r²SCAN predicts that NiPdP (P-62m) has a ħΩ_p of 4.0 eV, a Fermi velocity v<sub>F</sub> (rms) of 0.34 ×10⁶ m/s, a total DOS at the Fermi level (both spins) of 0.65 per eV per atom, a λ of 0.59, a transport electron-phonon coupling constant of 0.63 and an energy below which phonons contribute 50% of the transport coupling constant λ<sub>tr</sub> of 13 meV.

r²SCAN+rVV10 predicts that monolayer ZrSeS stacked on monolayer antimonene (remark: unreliable, as it has next to no gap) has an interlayer binding energy per unit area of 12.95 meV/Å^2, a vdW gap width of 3.474 angstrom and an interfacial dipole step ΔV of 0.222 eV.

r²SCAN+rVV10 gives GaUCl<sub>6</sub> (C2/m) an unsigned on-site spin magnetic moment (U, w/ SOC) of 1.03 Bohr magnetons.

HSE gives C<sub>6</sub>H<sub>8</sub>Cl<sub>4</sub>N<sub>4</sub>Pd (P2<sub>1</sub>/c) a theoretical E<sub>g</sub>^dir of 3.16 eV and a theoretical E<sub>g</sub> (with SOC) of 3.02 eV.

TASK gives ordered Mg<sub>0.5</sub>Hg<sub>0.5</sub>Te (Pmn2<sub>1</sub>) (at a pressure of 2 GPa) a theoretical lowest direct bandgap of 1.617 eV.

r²SCAN gives Sr2PdGa10 (I4/mmm) a Sr-4d N(E<sub>F</sub>) per eV per Sr atom of 0.27, a Pd-4d N(E<sub>F</sub>) per eV per Pd atom of 0.11, a Ga-4s N(E<sub>F</sub>) per eV per Ga atom of 0.049 and a Ga-4p N(E<sub>F</sub>) per eV per Ga atom of 0.24.

r²SCAN+rVV10 predicts that P4/mbm Nb3Si2(100) on R-3c Ba3W2O9(11-23) has a minimum distance across the interface d<sub>min</sub> of 2.02 angstrom and an interface dipole barrier of 0.401 eV.

r²SCAN gives UAs<sub>2</sub>O<sub>6</sub> (P-3m1) a lowest optical-branch frequency at the BZ center (negative for an imaginary mode) of -221.4 cm⁻¹, an ε<sub>∞</sub> (isotropic average) of 8.438 and a static refractive index n(0) averaged over directions of 2.905.